formula, symmetry, functional, remark, result
ISbTe, C2/m, B3LYP, it relaxed far from the starting structure, conventional cell volume 703.7 Å³; number of atoms in the cell 12
CHf4N4V, R3m, SevenNet-l3i5 (machine-learned potential), -, "unit cell volume (hexagonal axes, 30 atoms) 340.0 Å³"
RbO4Cl, F-43m, rev-vdW-DF2, -, cell volume V (24 atoms) 445.3 Å³; volume per atom 18.55 Å³
HLiSe, R3m, DFT-PBE, -, unit-cell volume (hexagonal axes) 183.9 Å³; number of formula units Z 3
AlGaTa6, Pm-3, DFT-PBEsol, -, volume of the unit cell 135.7 Å³; number of formula units Z 1
CdLaSn, P63/mmc, DFT-r2SCAN, -, volume of the unit cell (Z = 2) 168.1 Å³; volume per atom 28.02 Å³
NbP2Ti, R3m, DFT-HSE06, -, unit-cell volume (hexagonal axes) 185.8 Å³; number of atoms in the cell 12
Na3Nb4O12Sr, P42mc, DFT-r2SCAN, -, cell volume (40 atoms) 486.0 Å³
C2Zr3, R-3m, DFT-r2SCAN, -, unit cell volume (hexagonal axes) 236.0 Å³; number of atoms in the cell 15
wulfenite (MoO4Pb), I41/a, DFT-PBE, -, volume of the conventional unit cell (Z = 4) 373.7 Å³
cubic perovskite BaMoO3, Pm-3m, DFT-PBE, -, volume of the unit cell 67.17 Å³; number of atoms in the cell 5
GeSn, P63/mmc, GFN1-xTB (tight binding), doubtful: it relaxed to a cell whose proportions differ from the given one's by over 8%, conventional cell volume 85.56 Å³; number of formula units Z 2